Simulation summary

r2SCAN+U run on LiMn2SbO6 (space group R3) finished: unit cell volume (hexagonal axes) = 324.6 Å³, number of formula units Z = 3, volume per atom = 10.82 Å³
r2SCAN meta-GGA run on titanium chromium hydride (TiCr2H6) (space group Immm) finished: unit cell volume = 121.7 Å³, number of formula units Z = 2
r2SCAN+rVV10 run on ReSb5O12(SO4)4 (space group P-1) finished: volume of the conventional unit cell = 459.0 Å³, number of atoms in the cell = 38
optB88-vdW run on In4AlP4Sb (space group R3m) finished: unit-cell volume (hexagonal axes) = 821.8 Å³, number of formula units Z = 3, volume per atom = 27.39 Å³